Simulation summary

cubic perovskite CsYbF₃ (space group Pm3̄m, #221), n-type carriers; r2SCAN+SOC (remark: The undoped crystal's own electrons and holes change the coefficient by 10 μV/K or more up to 10²⁰ per cm³ at 300 K, up to 10²⁰ at 600 K and up to 10²¹ at 900 K, and the second set's often at heavier doping and lower temperature too. Those values hang on the gap, and on giving electrons and holes the same relaxation time. r2SCAN can close a real gap. HSE06 gives these bands a gap of 1.18 eV); thermopower S with 1e+18 carriers/cm³ at 900 K: -41 μV K⁻¹; thermopower S with 1e+19 carriers/cm³ at 900 K: -41 μV K⁻¹; thermopower S with 1e+20 carriers/cm³ at 900 K: -41 μV K⁻¹; thermopower S with 1e+21 carriers/cm³ at 900 K: -36 μV K⁻¹
Sr₄Bi₂O (space group I4/mmm, #139), holes; HSE06+SOC; thermopower S with 1e+18 carriers/cm³ at 900 K: 527 μV K⁻¹; thermopower S with 1e+19 carriers/cm³ at 900 K: 358 μV K⁻¹; thermopower S with 1e+20 carriers/cm³ at 900 K: 176 μV K⁻¹; thermopower S with 1e+21 carriers/cm³ at 900 K: 45 μV K⁻¹
β-PrZnPO, n-type carriers; HSE06; thermopower S with 1e+18 carriers/cm³ at 900 K: -716 μV K⁻¹; thermopower S with 1e+19 carriers/cm³ at 900 K: -518 μV K⁻¹; thermopower S with 1e+20 carriers/cm³ at 900 K: -322 μV K⁻¹; thermopower S with 1e+21 carriers/cm³ at 900 K: -136 μV K⁻¹
AgZnGaTe₃ (space group Cm, #8), n-type carriers; HSE06+SOC; thermopower S with 1e+18 carriers/cm³ at 900 K: -502 μV K⁻¹; thermopower S with 1e+19 carriers/cm³ at 900 K: -332 μV K⁻¹; thermopower S with 1e+20 carriers/cm³ at 900 K: -178 μV K⁻¹
LiSi₂B (space group P4₂/nmc, #137), n-type carriers; HSE06+SOC; thermopower S with 1e+18 carriers/cm³ at 900 K: -764 μV K⁻¹; thermopower S with 1e+19 carriers/cm³ at 900 K: -565 μV K⁻¹; thermopower S with 1e+20 carriers/cm³ at 900 K: -368 μV K⁻¹; thermopower S with 1e+21 carriers/cm³ at 900 K: -174 μV K⁻¹
SrCa3S4 (space group Cmmm), electrons; r2SCAN+SOC; thermopower S with 1e+18 carriers/cm³ at 900 K: -646 μV K⁻¹; thermopower S with 1e+19 carriers/cm³ at 900 K: -448 μV K⁻¹; thermopower S with 1e+20 carriers/cm³ at 900 K: -255 μV K⁻¹; thermopower S with 1e+21 carriers/cm³ at 900 K: -95 μV K⁻¹
α-Na₃PS₄, holes; r2SCAN+SOC; thermopower S with 1e+18 carriers/cm³ at 900 K: 759 μV K⁻¹; thermopower S with 1e+19 carriers/cm³ at 900 K: 561 μV K⁻¹; thermopower S with 1e+20 carriers/cm³ at 900 K: 363 μV K⁻¹; thermopower S with 1e+21 carriers/cm³ at 900 K: 172 μV K⁻¹
Na2CuP (space group Cmcm), electrons; r2SCAN+SOC (remark: The undoped crystal's own electrons and holes change the coefficient by 10 μV/K or more up to 10¹⁸ per cm³ at 900 K, and the second set's often at heavier doping and lower temperature too. Those values hang on the gap, and on giving electrons and holes the same relaxation time. r2SCAN usually makes a gap too narrow. HSE06 gives these bands a gap of 1.31 eV); thermopower S with 1e+18 carriers/cm³ at 900 K: -458 μV K⁻¹; thermopower S with 1e+19 carriers/cm³ at 900 K: -388 μV K⁻¹; thermopower S with 1e+20 carriers/cm³ at 900 K: -214 μV K⁻¹; thermopower S with 1e+21 carriers/cm³ at 900 K: -90 μV K⁻¹
Cu₂SnSeS₂ (space group Cmc2₁, #36), n-type carriers; r2SCAN+SOC (remark: The undoped crystal's own electrons and holes change the coefficient by 10 μV/K or more up to 10¹⁸ per cm³ at 300 K, up to 10¹⁹ at 600 K and up to 10²⁰ at 900 K, and the second set's often at heavier doping and lower temperature too. Those values hang on the gap, and on giving electrons and holes the same relaxation time. r2SCAN usually makes a gap too narrow. HSE06 gives these bands a gap of 0.60 eV); thermopower S with 1e+18 carriers/cm³ at 900 K: -64 μV K⁻¹; thermopower S with 1e+19 carriers/cm³ at 900 K: -79 μV K⁻¹; thermopower S with 1e+20 carriers/cm³ at 900 K: -150 μV K⁻¹; thermopower S with 1e+21 carriers/cm³ at 900 K: -107 μV K⁻¹
Zn3P2S8 (space group P-4n2), holes; HSE06+SOC; thermopower S with 1e+18 carriers/cm³ at 900 K: 715 μV K⁻¹; thermopower S with 1e+19 carriers/cm³ at 900 K: 517 μV K⁻¹; thermopower S with 1e+20 carriers/cm³ at 900 K: 323 μV K⁻¹; thermopower S with 1e+21 carriers/cm³ at 900 K: 151 μV K⁻¹
BaCuScSe₃ (space group Cmcm, #63), holes; r2SCAN+SOC (remark: The undoped crystal's own electrons and holes change the coefficient by 10 μV/K or more up to 10¹⁸ per cm³ at 900 K, and the second set's often at heavier doping and lower temperature too. Those values hang on the gap, and on giving electrons and holes the same relaxation time. r2SCAN usually makes a gap too narrow. HSE06 gives these bands a gap of 1.37 eV); thermopower S with 1e+18 carriers/cm³ at 900 K: 368 μV K⁻¹; thermopower S with 1e+19 carriers/cm³ at 900 K: 431 μV K⁻¹; thermopower S with 1e+20 carriers/cm³ at 900 K: 251 μV K⁻¹; thermopower S with 1e+21 carriers/cm³ at 900 K: 105 μV K⁻¹
Ag2MgSnTe4 (space group I-42m), electrons; HSE06+SOC; thermopower S with 1e+18 carriers/cm³ at 900 K: -376 μV K⁻¹; thermopower S with 1e+19 carriers/cm³ at 900 K: -318 μV K⁻¹; thermopower S with 1e+20 carriers/cm³ at 900 K: -179 μV K⁻¹; thermopower S with 1e+21 carriers/cm³ at 900 K: -75 μV K⁻¹
NaHF₂ (space group I4/mcm, #140), n-type carriers; HSE06+SOC; thermopower S with 1e+18 carriers/cm³ at 900 K: -562 μV K⁻¹; thermopower S with 1e+19 carriers/cm³ at 900 K: -365 μV K⁻¹; thermopower S with 1e+20 carriers/cm³ at 900 K: -179 μV K⁻¹
WO2F2 (space group Cmcm), electrons; r2SCAN+SOC; thermopower S with 1e+18 carriers/cm³ at 900 K: -689 μV K⁻¹; thermopower S with 1e+19 carriers/cm³ at 900 K: -491 μV K⁻¹; thermopower S with 1e+20 carriers/cm³ at 900 K: -293 μV K⁻¹; thermopower S with 1e+21 carriers/cm³ at 900 K: -113 μV K⁻¹
La2Ti3O9 (space group P-1), holes; HSE06+SOC; thermopower S with 1e+18 carriers/cm³ at 900 K: 796 μV K⁻¹; thermopower S with 1e+19 carriers/cm³ at 900 K: 598 μV K⁻¹; thermopower S with 1e+20 carriers/cm³ at 900 K: 400 μV K⁻¹; thermopower S with 1e+21 carriers/cm³ at 900 K: 205 μV K⁻¹
TlHoS2 (space group R-3m), electrons; HSE06; thermopower S with 1e+18 carriers/cm³ at 900 K: -720 μV K⁻¹; thermopower S with 1e+19 carriers/cm³ at 900 K: -522 μV K⁻¹; thermopower S with 1e+20 carriers/cm³ at 900 K: -325 μV K⁻¹; thermopower S with 1e+21 carriers/cm³ at 900 K: -145 μV K⁻¹
ordered Mg₀.₇₅Zn₀.₂₅O (space group Cmmm, #65), holes; HSE06+SOC; thermopower S with 1e+18 carriers/cm³ at 900 K: 932 μV K⁻¹; thermopower S with 1e+19 carriers/cm³ at 900 K: 734 μV K⁻¹; thermopower S with 1e+20 carriers/cm³ at 900 K: 536 μV K⁻¹; thermopower S with 1e+21 carriers/cm³ at 900 K: 336 μV K⁻¹
gamma-SeO2 (space group Pmc21), electrons; HSE06+SOC; thermopower S with 1e+18 carriers/cm³ at 900 K: -698 μV K⁻¹; thermopower S with 1e+19 carriers/cm³ at 900 K: -500 μV K⁻¹; thermopower S with 1e+20 carriers/cm³ at 900 K: -304 μV K⁻¹; thermopower S with 1e+21 carriers/cm³ at 900 K: -124 μV K⁻¹
CdGeO3 ilmenite (space group R-3), electrons; r2SCAN+SOC; thermopower S with 1e+18 carriers/cm³ at 900 K: -449 μV K⁻¹; thermopower S with 1e+19 carriers/cm³ at 900 K: -255 μV K⁻¹; thermopower S with 1e+20 carriers/cm³ at 900 K: -96 μV K⁻¹
Y2GeTaN5 (space group Cmc21), holes; r2SCAN+SOC (remark: The undoped crystal's own electrons and holes change the coefficient by 10 μV/K or more up to 10¹⁸ per cm³ at 600 K and up to 10¹⁹ at 900 K, and the second set's often at heavier doping and lower temperature too. Those values, of which some even have their sign reversed, hang on the gap, and on giving electrons and holes the same relaxation time. r2SCAN usually makes a gap too narrow. HSE06 gives these bands a gap of 1.14 eV); thermopower S with 1e+18 carriers/cm³ at 900 K: -90 μV K⁻¹; thermopower S with 1e+19 carriers/cm³ at 900 K: 382 μV K⁻¹; thermopower S with 1e+20 carriers/cm³ at 900 K: 278 μV K⁻¹; thermopower S with 1e+21 carriers/cm³ at 900 K: 121 μV K⁻¹
GeAsSe (space group C2/m, #12), holes; r2SCAN+SOC (remark: The undoped crystal's own electrons and holes change the coefficient by 10 μV/K or more up to 10¹⁸ per cm³ at 600 K and up to 10¹⁹ at 900 K, and the second set's often at heavier doping and lower temperature too. Those values, of which some even have their sign reversed, hang on the gap, and on giving electrons and holes the same relaxation time. r2SCAN usually makes a gap too narrow. HSE06 gives these bands a gap of 1.06 eV); thermopower S with 1e+18 carriers/cm³ at 900 K: -30 μV K⁻¹; thermopower S with 1e+19 carriers/cm³ at 900 K: 327 μV K⁻¹; thermopower S with 1e+20 carriers/cm³ at 900 K: 288 μV K⁻¹; thermopower S with 1e+21 carriers/cm³ at 900 K: 111 μV K⁻¹
GaV3O9 (space group C2/c), holes; HSE06+SOC (remark: The holes are so heavy that they may hop rather than move in bands, which the calculation assumes); thermopower S with 1e+18 carriers/cm³ at 900 K: 824 μV K⁻¹; thermopower S with 1e+19 carriers/cm³ at 900 K: 626 μV K⁻¹; thermopower S with 1e+20 carriers/cm³ at 900 K: 427 μV K⁻¹; thermopower S with 1e+21 carriers/cm³ at 900 K: 228 μV K⁻¹
MgS (space group R3m, #160), n-type carriers; HSE06+SOC; thermopower S with 1e+18 carriers/cm³ at 900 K: -470 μV K⁻¹
Ba₆TeSe₂S₃ (space group C2/m, #12), n-type carriers; HSE06+SOC; thermopower S with 1e+18 carriers/cm³ at 900 K: -637 μV K⁻¹; thermopower S with 1e+19 carriers/cm³ at 900 K: -439 μV K⁻¹; thermopower S with 1e+20 carriers/cm³ at 900 K: -245 μV K⁻¹; thermopower S with 1e+21 carriers/cm³ at 900 K: -85 μV K⁻¹